Computed values

r²SCAN gives AlGeSbO₆ (P4₂nm, no. 102) a magnetic moment of 0.00 μB/formula unit.
HSE predicts that MnPd2PtNi4 (P4/mmm) (remark: another spin order may be lower) has a magnetic moment of 8.18 μB per formula unit.
HSE gives BiMoO4 (Cmcm) a net moment per formula unit of 0.50 μB.
r²SCAN predicts that CaCrF₄ (I4/mcm, no. 140) (remark: the magnetic order is undecided) has a magnetic moment per formula unit of 4.00 μB.
r²SCAN gives Cs3InH6 (R-3m) a total magnetic moment per formula unit of 0.00 μB.
r2SCAN+rVV10 gives Zr₄GaN₂ (Cmcm, no. 63) a net magnetic moment of 0.00 μB/formula unit.
GGA-PBEsol gives CaCdZn (P6̄m2, no. 187) a net magnetic moment of 0.00 μB/formula unit.
r²SCAN predicts that Pb₂HfRuO₆ (I4/m, no. 87) (remark: another spin order may be lower) has a total magnetic moment of 2.0 μB per formula unit.